## Ga3 In2 P3 S3 (Pmm2)
MACE-MPA-0 (machine-learned potential) results
G$_{Hill}$: 22.30 GPa
VRH Young's modulus: 57.99 GPa
ν$_{VRH}$: 0.300
longitudinal sound velocity v$_l$ (polycrystalline): 4.435 km s⁻¹
polycrystalline shear wave velocity: 2.369 km s⁻¹
elastic Debye temperature θ$_D$: 273.7 K

## norrishite (KLiMn$_2$Si$_4$O$_{12}$), at 600 K
r2SCAN+U results
upper cut-off frequency enclosing 50% of the integrated spectral thermal conductivity κ(ω) for 100 nm grains: 146 1/cm
upper cut-off frequency enclosing 90% of the integrated spectral thermal conductivity κ(ω) for 100 nm grains: 473 1/cm